Computed values

Q: What does PET-OMat-S (machine-learned potential) give for V2Te3 [P-31c, no. 163]?
A: The lowest optical phonon at the zone centre (negative if imaginary) is -50.56 cm⁻¹.

Task: estimate the r2SCAN+rVV10 result for Cs3FeBr5 [I4/mcm, no. 140].
Answer: volume 37.7 Å³/atom

Q: What does VASP (PBE+U) give for the Ba–O complex in 10-nm-thick Ga21In15N36?
A: The level above the valence edge is 0.5556 eV, the barrier to electron capture is 0.514 eV and the internal quantum efficiency at 1000 A/cm² is 48.1 %.

Q: What does DFT-r2SCAN give for lanthanum trifluoride (LaF3) [Pmmn, no. 59]?
A: The density is 6.41 g/cm³, the energy above competing phases is 95 meV/atom and the cohesive energy is 6.06 eV/atom.
In experiments on LaF3 (P-3c1), the cohesive energy is 6.13 eV per atom (heats of formation). In experiments on LaF3 (phase not stated), the density is 5.981 g/cm³ (single crystal, 111 K).

Task: estimate the DFT-PBEsol result for NiAgRh2 [I4/mmm, no. 139].
Answer: density 11.39 g/cm³, mean distance to the nearest neighbour 2.648 Å, lattice constant a 3.745 Å, lattice constant c 7.740 Å and mean distance from the Rh site to its 12 nearest neighbours 2.678 Å

Task: estimate the DFT-HSE06 result for CaMgCoH5 [P4/nmm, no. 129].
Answer: calculated band gap 1.35 eV

Task: estimate the DFT-PBEsol result for xenotime-type scandium arsenate.
Answer: formation energy -2.33 eV/atom

Q: What does isotropic Eliashberg theory in PBEsol give for TiBeB [P6_3/mmc, no. 194]?
A: The superconducting temperature by isotropic Eliashberg theory is 0.0 K.

Task: estimate the HSE06@PBE result for cubic perovskite potassium niobium oxide (+1% equibiaxial strain in (001)).
Answer: calculated band gap 3.36 eV

Q: What does DFT-PBE give for V2CrReB4 [Pmm2, no. 25]?
A: The volume is 9.1 Å³/atom.

Task: estimate the DFT-PBE result for TiCr2Si6 [C222, no. 21].
Answer: bulk modulus 173 GPa

Task: estimate the DFT-PBE result for Cs2CuMnS4 [Fddd].
Answer: calculated least direct gap 0.77 eV

Task: estimate the DFT-PBEsol result for Na2Li4Br3Cl3 [Cm].
Answer: calculated least direct gap 4.63 eV

Q: What does DFT-r2SCAN give for Ag2SbTeO7 [Imma, no. 74]?
A: The volume is 12.5 Å³/atom.

Q: What does DFT-PBE give for plutonium tetraboride (PuB4) [P4/mbm, no. 127]?
A: The magnetic moment is 0.00 μB/atom.

Q: What does DFT-r2SCAN give for CaZnPH [P6_3mc, no. 186]?
A: The magnetic moment is 0.00 μB/atom.